α-cristobalite silicon(IV) oxide in P41212 by PET-OMat-S+D3(BJ) (machine-learned potential) -> unit-cell volume (Z = 4) 166.7 Å³, volume per atom 13.89 Å³
Ba2MgS2I2 in I4/mmm by MACE-MPA-0 (machine-learned potential) -> unit-cell volume (Z = 2) 456.8 Å³
CuPt2TiO7 in P2/m by r2SCAN+U -> unit-cell volume 240.2 Å³, number of atoms in the cell 22, volume per atom 10.92 Å³
TiIr5 in F-43m by GGA-PBEsol -> unit-cell volume 366.7 Å³, number of atoms in the cell 24, volume per atom 15.28 Å³
Co2PdRhO6 in R3 by r2SCAN+U -> unit-cell volume (hexagonal axes) 300.3 Å³, number of atoms in the cell 30, volume per atom 10.01 Å³
P2WO8 in Pnnm by GGA-PBE -> unit-cell volume (Z = 2) 307.7 Å³, volume per atom 13.99 Å³
Sc2SbTe5 in P-3m1 by r2SCAN+rVV10 -> unit-cell volume 1501 Å³, number of formula units Z 6
Ti2CuPd5 in I4/mmm by EAM (force field) -> unit-cell volume (16 atoms) 246.0 Å³